We ran r²SCAN+rVV10 on a disordered solid solution of Sn0.875Rh0.125S (space group Pnma) (remark: The cell didn't keep the structure that is given, since its atoms moved up to 1.4 Å from their sites, so its values are those of a distorted form) and found that its average Sn–S bond length is 2.63 Å and its average Rh–S bond length is 2.40 Å. We ran r2SCAN on LaIn5Al (space group P4/mmm) and found that its bulk resistivity times mean free path along the axis where the product is largest is 13.3 ×10⁻¹⁶ Ω m². When CaCo3Si2 (space group P6/mmm) is calculated with r2SCAN, the R(450 nm) is 41 %, the R(550 nm) is 52 %, the R(633 nm) is 56 % and the R(650 nm) is 58 %. When Ca2CuF6 (space group P42/mnm) is calculated with r2SCAN, the electron effective mass in the ab plane is 10 m_0.